According to DFT-HSE06, an YCuS₂(001) slab [P2₁2₁2₁, #19] (12.4 Å film) has a surface EA of 4.06 eV.
At the DFT-HSE06 level, a random alloy of Zn0.5Cd0.5TiO3 [R-3] shows a conduction band edge near k = (0.09, 0.39, 0.33) relative to the VBM of 4.81 eV, a conduction band edge near k = (0.13, 0.11, 0.35) relative to the VBM of 4.92 eV, an energy gap to the conduction band edge at the Γ point of 5.04 eV and a conduction band edge near k = (0, 0, 0.52) relative to the VBM of 5.07 eV.
According to DFT-r2SCAN, MgNiP [Pnma, #62] has a modulus of rigidity (G) of 60.3 GPa, an E-modulus of 156 GPa, a Poisson's coefficient ν of 0.30, a ρ_calc of 4.70 g cm⁻³, an inverse volume compressibility of 128 GPa and an A^U of 0.54.
According to DFT-r2SCAN, CrMn₂Fe₄ [P1, #1] has a cell volume per atom of 12.4 Å^3/atom.
According to DFT-HSE06, C40 titanium disilicide has a computed band-gap energy of 0.00 eV. In the lab, TiSi2 (face-centred orthorhombic, Fddd) shows a band gap of 0 eV (a metal, no gap).
At the BEEF-vdW level, LaPd2ZnHg [F222] shows a density of states N(E) averaged over approximately E_F ± 0.4 eV of 0.552 states/eV per atom and an alloy formation enthalpy from the I4/mmm parent compounds LaPd₂Zn₂ and LaPd₂Hg₂ of 19.06 meV atom⁻¹.
At the DFT-r2SCAN level, Ba₂Rh₃Ir₂B₄ [Fmmm, #69] shows an unsigned quadrupole coupling constant (QCC) of B of 0.747 MHz and a highest ν_NQR(B) of 0.386 MHz.
At the DFT-r2SCAN level, HoCo₆Ge₆ [P6/mmm, #191] shows a Re(ε) at 633 nm of 6.7 and an ε_2 at 633 nm of 16.
At the r2SCAN+rVV10 level, MoP₂S₂ [P6₃/mmc, #194] shows a bulk modulus K of 47 GPa.
At the PET-OMat-S (machine-learned potential) level, Cu7Ni [Fm-3m] shows an E_f of 0.00 eV/atom.
According to r2SCAN shifted to the HSE06 gap, Ba₂(PO₄)I [P2₁/c, #14] has an E_onset (direct absorption, α = 1/μm) of 5.53 eV, a computed offset of the absorption onset above the band gap of 0.06 eV, an E_onset (direct absorption, α = 10/μm) of 5.99 eV, an α at 589 nm (direct transitions only) of 0.00 per μm and an ideal PCE at 0.5 μm absorber thickness (direct transitions only) of 0.0 %.
At the r2SCAN+rVV10 level, Im-3m Na(110) on Pnma Ni2Ge(101), fit 3 shows a work of separation of 1.45 J/m², a shortest film–substrate distance of 2.81 Å and a ΔΦ (film relative to the substrate) of -2.01 eV.
At the r2SCAN and r2SCAN+rVV10 level, Cu₃TaTe₂Se₂ [Cmm2, #35] shows an ω_LO,max of 279 cm⁻¹.
According to DFT-r2SCAN, Y₄GeSe₂S [P2/m, #10] has a V_zz(Ge) of -0.59 ×10²¹ V/m², a Ge quadrupolar asymmetry parameter η_Q of 0.92, an unsigned quadrupole coupling constant (QCC) of Ge of 2.82 MHz, a highest ν_NQR(Ge) of 0.435 MHz, a V_zz(S) of -1.18 ×10²¹ V/m² and a S quadrupolar asymmetry parameter η_Q of 0.21.
According to HSE06+SOC, holes in rock-salt BaSe [Fm-3m] has a (S²σ/τ)_max at T = 300 K of 18 ×10¹⁰ W/(m K² s), a (S²σ/τ)_max at T = 600 K of 50 ×10¹⁰ W/(m K² s) and a (S²σ/τ)_max at T = 900 K of 83 ×10¹⁰ W/(m K² s).
According to DFT-r2SCAN, Cs₂HgZn₂H₆ [P-1, #2] has an average Bader volume per Cs atom of 40.3 Å3, an average Bader volume per Hg atom of 45.5 Å3, an average Bader volume per Zn atom of 17.4 Å3 and an average Bader volume per H atom of 12.8 Å3.
According to DFT-HSE06, a Ni₂Sc₂O₇(100) slab [Fd-3m, #227] (outermost layer a half-occupied layer of Ni₂Sc₂, subsurface O, from the bulk band edges) has a surface ionization potential of 7.86 eV.
At the DFT-r2SCAN level, a BaBi₂O₆(011) slab [Fddd, #70] (outermost layer O, subsurface O and Bi) shows an E − E_VBM of occupied surface states of 0.23 eV and a mean of the two principal surface stresses (tension positive) of 0.4 N/m.
According to r2SCAN+rVV10, K(110)/WS₂(0001) has a shortest film–substrate distance of 3.10 Å and a dipole-induced potential shift at the interface of -1.98 eV.
According to r2SCAN0, Sr₃Y₈CrF₃₂ [Cm, #8] (remark: the magnetic order is undecided) has a largest atomic magnetic moment of 3.11 Bohr magnetons.
According to DFT-r2SCAN, Ag₄Au₈Ga [Pmm2, #25] has a volume-specific absorption cross-section σ_abs/V of a small sphere in H₂O (400–700 nm) of 34 μm²/μm³ and a volume-specific absorption cross-section σ_abs/V of a small sphere in H₂O (700–1350 nm) of 1.7 μm²/μm³.
According to rev-vdW-DF2, Pd2InAl [Fm-3m] has an E_f of -0.58 eV/atom.
At the DFT-HSE06 level, Li on Ga's site next to P on N's site in wurtzite GaN [P63mc] (remark: Li_Ga–P_N(+4) can rearrange into a lower defect; Li_Ga–P_N(+4) has rearranged away from the named sites; Li_Ga–P_N can rearrange into a lower defect) shows a total magnetisation (charge state +4) of 0 Bohr magnetons.
At the DFT-r2SCAN level, Ni4Pt3 [R3] shows a ⟨q_Bader⟩(Ni) of 0.31 e and a ⟨q_Bader⟩(Pt) of -0.41 e.
According to r2SCAN with HSE06 band edges, Si on V's site in TlVO(SO4)2 [P212121] has an acceptor ionization energy (1-/0) of 1.61 eV and a (1-/0) defect level below the bottom of the conduction band of 1.11 eV.
According to r2SCANh, CsYSTe [R3m, #160] has a computed smallest direct gap of 2.810 eV.
At the r2SCAN+rVV10 level, PbCeAg₂Cl₈ [P2/m, #10] shows an energy separation between the two highest valence bands of 0.04 eV.
According to r2SCAN and HSE06, Li2MnSnS4 [Pna21] has a low-frequency dielectric constant of 7.0.
According to r2SCAN+U+rVV10 shifted to the HSE06 gap, In₂V₃Cl₈ [C2/m, #12] has a principal index of refraction at λ = 589 nm with vibration direction 7° from c of 1.97, a RI at 589 nm (along b) of 1.97 and a refractive index at 589 nm nearly normal to the bc plane of 2.00.
According to DFT-r2SCAN, Pb₂Ti₄O₉F₂ [C2/m, #12] has a frequency of the strongest IR mode of 501 cm⁻¹, an integrated IR intensity (strongest peak) of 5406 km/mol, a combined IR intensity of all vibrational modes of 29000 km/mol and an ω_LO,max of 942 cm⁻¹.
According to DFT-PBEsol, ScZrP₂ [P4/mmm, #123] has a cell volume per atom of 17.9 Å^3/atom.
At the DFT-r2SCAN level, La3Pt2Sn7 [Cmmm] shows an ε_2 at 0.5 eV excluding the intraband (Drude) term of 45, an ε_2 at 0.75 eV excluding the intraband (Drude) term of 40, an ε_2 at 1 eV excluding the intraband (Drude) term of 35, an ε_2 at 1.25 eV excluding the intraband (Drude) term of 37, an ε_2 at 1.5 eV excluding the intraband (Drude) term of 32 and an ε_2 at 2 eV excluding the intraband (Drude) term of 22.